r2SCAN predicts that VRh4Zn2Ge [P4/mmm] has a mean spins with what they induce (V) of 1.36 μB.
r2SCAN predicts that PdSrAs [P-6m2, No. 187] has a unscreened plasma energy of free electrons of 4.63 eV, a least unscreened plasma energy over polarisations of 0.62 eV, a lowest plasmon of 12.43 eV, a sunlight absorbed by an opaque piece of 50 % and a width of hyperbolic range of 0.62 eV.
r2SCAN gives Al3Rh2Nb [P4/mmm, No. 123] a states at the Fermi level of 0.39 per eV per atom.
PBEsol gives MoSi2-type AlAu2 an energy of formation of -0.35 eV per atom. As measured, AlAu2 (γ) has a formation enthalpy of -104.7 kJ/mol.
r²SCAN+rVV10 gives I4/m Ti5Te4(110) on P63/mmc Ru(10-10) a work of separation of 2.62 J/m², a shortest distance across of 2.33 Å and a contact potential of -1.04 eV.
r²SCAN+U predicts that Sr2LaMoO6 [C2/m] has an elastic constant (C44) of 55.8 GPa, an elastic constant (C55) of 62.7 GPa, an elastic constant (C66) of 18.8 GPa, an elastic constant (C15) of 10.8 GPa, an elastic constant (C25) of -14.3 GPa and an elastic constant (C35) of -24.0 GPa.
r²SCAN+rVV10 gives C5H9N3S [P-1, No. 2] a shear modulus of 5.1 GPa, a Young's modulus of 13.7 GPa, a Poisson ratio of 0.33, a density of 1.35 g/cm³, a hydrostatic bulk modulus of 11.5 GPa and a universal anisotropy index of 11.
r2SCAN predicts that PdZnMgO4 [Imma, No. 74] has a rms displacement at 298 K (Mg, a) of 0.069 Å, a rms displacement at 298 K (Mg, b) of 0.070 Å, a rms displacement at 298 K (Mg, c) of 0.072 Å, a rms displacement at 298 K (Zn, a) of 0.087 Å, a rms displacement at 298 K (Zn, b) of 0.066 Å and a rms displacement at 298 K (Zn, c) of 0.075 Å.
r²SCAN+U predicts that Mn3Cr3O8 [C2/m] (at 600 K) has a frequency below which heat is carried in 100 nm grains (50%) of 100 cm-1 and a frequency below which heat is carried in 100 nm grains (90%) of 263 cm-1.
r2SCAN gives Ir4CoFe [Cmc21, No. 36] a resistivity times mean free path along worst axis of 24.2 ×10⁻¹⁶ Ω m².
r2SCAN predicts that Fe3Mo [P4/mmm, No. 123] has a plasma frequency of 5.04 eV, a rms Fermi velocity of 4.67 ×10⁵ m/s, a resistivity times mean free path of 10.1 ×10⁻¹⁶ Ω m², a lowest plasma frequency of 4.89 eV, a highest plasma frequency of 5.11 eV and a resistivity times mean free path along best axis of 9.81 ×10⁻¹⁶ Ω m².
HSE06 predicts that the (311) surface of L12 PdCu3 [Pm-3m] (5.5 Å film) (remark: doubtful: it includes the strain energy of another functional's geometry) has a surface energy of 1.55 J/m².
PET-OMAD-S (machine-learned potential) predicts that Zn2Cd3S3Te2 [I-4m2, No. 119] has a lowest optical phonon at the zone centre (negative if imaginary) of 34.10 cm⁻¹.
r2SCAN predicts that CrGaTeO6 [P42nm, No. 102] has a net moment of 0.00 μB per atom.
r²SCAN+rVV10 predicts that monolayer WSSe (S side down) on 1T-TaS2 has a unrelaxed work of separation of 0.309 J/m², a spacing of 3.24 Å and a work function of the contact of 5.19 eV.
PBEsol gives CdBiO2I [I4mm] an energy of formation of -1.07 eV per atom.